Calculations on In2AgTe3At (No. 8) with r2SCAN+rVV10 shifted to the HSE06 gap yield a calculated absorption onset energy minus bandgap of 0.26 eV, a threshold energy for direct absorption of 10 per micrometer of 2.28 eV, an absorption coefficient at 589 nm from direct transitions of 6.2 per μm and an ideal solar cell efficiency for a 0.5 μm thick absorber with direct absorption only of 26.2 %. With r2SCAN+rVV10 shifted to the HSE06 gap, we obtain for ammonium hexachloropalladate (No. 14) a calculated absorption onset energy minus bandgap of 0.47 eV, a threshold energy for direct absorption of 10 per micrometer of 2.94 eV, an absorption coefficient at 589 nm from direct transitions of 0.00 per μm and an ideal solar cell efficiency for a 0.5 μm thick absorber with direct absorption only of 9.4 %.